Calculated properties

Formula  Symmetry  Case  Theory  Result
rock-salt scandium monoselenide (ScSe)  Fm-3m  at: L  a learned potential, harmonic, on a structure that the potential relaxed and DFT didn't  upper-to-lower edge frequency ratio of the lowest phonon band gap (machine-learning potential, 1 if no gap) 1; zero-point energy from a machine-learned potential 30.7 meV/atom; S_vib (298 K, MLIP) 67.6 J/(mol K); lowest phonon at L (negative if imaginary) by a learned potential 99 cm⁻¹
ZnHfO3  Pc  -  PET-MAD, harmonic, on a structure that the potential relaxed and DFT didn't  upper-to-lower edge frequency ratio of the lowest phonon band gap (machine-learning potential, 1 if no gap) 1; zero-point energy from a machine-learned potential 64.8 meV/atom; S_vib (298 K, MLIP) 100.5 J/(mol K)
La4AsO2  Cmcm  -  PET-OMat, harmonic, on a structure that the potential relaxed and DFT didn't  upper-to-lower edge frequency ratio of the lowest phonon band gap (machine-learning potential, 1 if no gap) 1.08; zero-point energy from a machine-learned potential 27.4 meV/atom; S_vib (298 K, MLIP) 261.1 J/(mol K)
rhombohedral Li2CaSn2Te4  R-3m  element: Sn  a learned potential, harmonic, on a structure that the potential relaxed and DFT didn't  upper-to-lower edge frequency ratio of the lowest phonon band gap (machine-learning potential, 1 if no gap) 1.09; zero-point energy from a machine-learned potential 25.1 meV/atom; S_vib (298 K, MLIP) 375.3 J/(mol K); average vibrational frequency of Sn from a machine-learning potential 72 cm⁻¹; single-axis rms vibrational amplitude of tin at 298 K with a machine learning interatomic potential 0.134 angstrom